1. Ba₅In₄Sb₆ (Pmmn): r2SCAN+rVV10 shifted to the HSE06 gap refractive index at long wavelengths 3.54, electronic permittivity 12.5, refractive index at 589 nm 4.24, birefringence at long wavelengths 0.133, birefringence at 589 nm 1.099, onset of direct absorption at 1 per μm 1.08 eV
2. K(110) deposited on Dy₂O₃(110): r2SCAN+rVV10 (remark: this method failed a lab check: work of separation) work of separation 0.61 J/m²
3. ScNiPtGa (P-6m2): r2SCAN states at the Fermi level per eV per atom of its element (Sc 3d) 0.76, states at the Fermi level per eV per atom of its element (Ni 3d) 0.48, states at the Fermi level per eV per atom of its element (Pt 5d) 0.24, states at the Fermi level per eV per atom of its element (Ga 4s) 0.037, states at the Fermi level per eV per atom of its element (Ga 4p) 0.76
4. AlN, Ga migration by the vacancy mechanism, wurtzite, on Al's site, paired with a vacancy of Al, charge -3: HSE06 (remark: this method missed its lab check) migration barrier (within the (0 0 1) plane) 2.22 eV
5. TiCoNiZn (F-43m): r2SCAN elastic constant (C11) 240 GPa, elastic constant (C12) 137 GPa, elastic constant (C44) 119 GPa
6. MnPtAl (P6₃/mmc), (0001) slab, half a layer of Mn termination above PtAl: r2SCAN work function 3.79 eV
7. ScZr₂Rh₅ (Pbam): r2SCAN states at the Fermi level per eV per atom of its element (Sc 3d) 0.20, states at the Fermi level per eV per atom of its element (Zr 4d) 0.37, states at the Fermi level per eV per atom of its element (Rh 4d) 0.69
8. BiSiTe₃ (R-3): r2SCAN+rVV10 volume 33.6 Å³ per atom
9. Li₄AgGaAl₂ (P-4m2): r2SCAN field gradient Vzz (Ag) -2.39 ×10²¹ V/m², field gradient's asymmetry (Ag) 0.00, field gradient Vzz (Ga) 1.30 ×10²¹ V/m², field gradient's asymmetry (Ga) 0.00, quadrupole coupling size (Ga) 5.37 MHz, highest NQR line (Ga) 2.69 MHz
10. Tl₂MnZr₂S₆ (C2/m): r2SCAN+rVV10 electrons per atom (filled shells, S 3p) 4.7, band centre from the valence band top (filled shells, S 3p) -2.80 eV
11. SrReH₉ (P6₃/mmc): r2SCAN quadrupole coupling size (Re) 219 MHz, highest NQR line (Re) 65.8 MHz
12. Mg2Cu3Ga (P63/mmc): r2SCAN computed band gap 0.00 eV
13. Cs2CuF6 (I4/mmm): r2SCAN (remark: has imaginary modes; without LO-TO splitting) highest zone-center phonon frequency 658 cm⁻¹
14. monoclinic Ga₂O₃, complex formed by a Cl dopant on an O site and a Ti dopant on a Ga site: PBE0 transition level above valence band (+2/+1) 3.27 eV
15. K₂HgSnSe₄ (I-42m), temperature: 300, mass of: K, mass: 85.5: Boltzmann equation in r2SCAN, with K's mass set to 85.5 mean lattice thermal conductivity at 300 K by the Boltzmann equation in r2SCAN, with one element's mass changed 0.60 W/(m K), lattice thermal conductivity in its best direction at 300 K by the Boltzmann equation in r2SCAN, with one element's mass changed 0.97 W/(m K), lattice thermal conductivity in its worst direction at 300 K by the Boltzmann equation in r2SCAN, with one element's mass changed 0.42 W/(m K), ratio of the best direction's lattice thermal conductivity to the worst's at 300 K by the Boltzmann equation in r2SCAN, with one element's mass changed 2.33, mean lattice thermal conductivity with one isotope of each element at 300 K by the Boltzmann equation in r2SCAN, with one element's mass changed 0.61 W/(m K), mean width of the phonons, as a share of their frequency, at 300 K by the Boltzmann equation in r2SCAN, with one element's mass changed 6.67 %
16. Cu₂O(111) deposited on AlN(10-10): r2SCAN+rVV10 work of separation 2.61 J/m², shortest distance across 1.79 Å, interface dipole 0.273 eV